{"formula": "trigonal Ag₃Zn₇Al", "sg": "P3m1", "xc": "r²SCAN", "real permittivity ε′ at 633 nm": -26, "imaginary part of the dielectric constant at a wavelength of 633 nm": 25}
{"formula": "LaYV2O8", "sg": "I-4m2", "xc": "HSE", "calculated VBM–CBM gap [eV]": 4.64}
{"formula": "monoclinic Ag₂CdGeTeSe₃", "sg": "Cm", "case": "point defect Sr(Ag), defect formation energy minimized over growth conditions", "xc": "r²SCAN+rVV10 with HSE06 band edges", "E_form at the VBM (q = +1) [eV]": 1.03, "E_form at the VBM (q = 0) [eV]": 1.72, "E_form at the VBM (q = -1) [eV]": 3.11}
{"formula": "8H-CdI2", "sg": "P3m1", "xc": "r²SCAN+rVV10 shifted to the HSE06 gap", "direct-transition absorption onset at α = 1 × 10⁴ cm⁻¹ [eV]": 3.67, "calculated absorption onset relative to the band gap [eV]": 0.44, "direct-transition absorption onset at α = 10 × 10⁴ cm⁻¹ [eV]": 3.94, "589 nm absorption coefficient due to k-conserving transitions [per μm]": 0.00, "ideal PCE at 0.5 μm absorber thickness (direct transitions only) [%]": 0.7}
{"formula": "orthorhombic Zr₂IrCu", "sg": "Pmc2₁", "xc": "r²SCAN", "44 component of the elastic stiffness tensor in Voigt notation [GPa]": 38.7, "55 component of the elastic stiffness tensor in Voigt notation [GPa]": 69.8, "66 component of the elastic stiffness tensor in Voigt notation [GPa]": 72.5}
{"formula": "LaAuO", "sg": "P4/nmm", "xc": "r²SCAN", "NN La–O separation [Å]": 2.37, "minimum Au–Au interatomic distance [Å]": 3.15}
{"formula": "monoclinic TlIn₃S₅", "sg": "C2/m", "case": "holes", "xc": "r²SCAN with spin–orbit coupling", "maximum PF/τ at 300 K [×10¹⁰ W/(m K² s)]": 8.8}
{"formula": "cubic Mn₂Am₂O₇", "sg": "Fd-3m", "xc": "r²SCAN+U", "reflectance at 450 nm [%]": 19, "reflectance at 550 nm [%]": 19, "reflectance at 633 nm [%]": 12, "reflectance at 650 nm [%]": 10}